Computed values

Task: estimate the r2SCAN+rVV10 result for the (001) surface plane of Ge$_2$O$_7$Sr$_3$ (space group I4/mmm).
Answer: surface ionisation energy 3.8 eV

Task: estimate the HSE06 result for Ti2InC (space group P63/mmc) (-2.25% uniaxial strain along [0001]).
Answer: lowest Γ-point phonon frequency excluding acoustic modes (imaginary reported as negative) 73.26 cm-1

Q: What does r2SCAN give for Ca3Cu2O5 (space group Immm) (at 600 K)?
A: The lattice thermal conductivity κ$_L$ in the a direction is 3.5 W/(m K), the κ$_{ph}$ ∥ b is 4.6 W/(m K) and the κ$_{ph}$ ∥ c is 3.6 W/(m K).

Q: What does r2SCAN give for the (001) surface plane of CsI$_4$ (space group P2$_1$/c) (20.4 Å film)?
A: The CBM depth below vacuum is 3.6 eV.

Q: What does r2SCAN give for SnZr$_3$ (space group Cmcm) (remark: metallic, and in good metals electrons carry most of the heat)?
A: The bulk-to-shear modulus ratio is 2.25, the v$_l$ is 4.77 km/s, the v$_t$ is 2.52 km/s, the average elastic wave velocity v$_m$ is 2.82 km/s, the Debye characteristic temperature is 298 K and the κ$_L$,min is 0.69 W/(m K).

Q: What does HISS give for MnCo2Pt (space group P4/mmm)?
A: The lowest Γ-point phonon frequency excluding acoustic modes (imaginary reported as negative) is 152.1 cm-1.

Q: What does r2SCAN+U+rVV10 give for KTiCl3 (space group P1)?
A: The maximum spin moment within an atomic sphere is 1.52 Bohr magnetons.

Q: What does PBEsol give for Br$_6$MoTl (space group Fm$\bar{3}$m)?
A: The net magnetization is 0.1 Bohr magnetons per atom.